{"formula": "MnFe4Ga", "sg": "No. 164", "xc": "r2SCAN meta-GGA", "total spin moment [μB per formula unit]": 13.06}
{"formula": "SrAg(CO3)2", "sg": "No. 15", "xc": "r2SCAN meta-GGA", "net moment [μB/formula unit]": 0.00}
{"formula": "Sr3VO4", "sg": "P2/c", "xc": "r2SCAN meta-GGA", "net moment per formula unit [μB]": 0.00}
{"formula": "Ag3BiF7", "sg": "Cm", "xc": "r2SCAN meta-GGA", "total magnetic moment [μB/formula unit]": 0.00}
{"formula": "RuBr3 (ruthenium(III) bromide)", "sg": "No. 12", "xc": "r2SCAN+rVV10", "remark": "another spin order may be lower", "magnetic moment per formula unit [μB]": 1.0}
{"formula": "Cu12Hg5Sn6BPSe18S5", "sg": "No. 1", "xc": "r2SCANh", "total magnetic moment per formula unit [μB]": 0.00}
{"formula": "corundum-type Co4Nb2O9", "xc": "r2SCAN0", "remark": "in its own antiferromagnetic order", "magnetic moment [μB/formula unit]": 0.00}
{"formula": "CrMn4Si2", "sg": "No. 72", "xc": "r2SCAN meta-GGA", "total magnetic moment [μB per formula unit]": 1.84}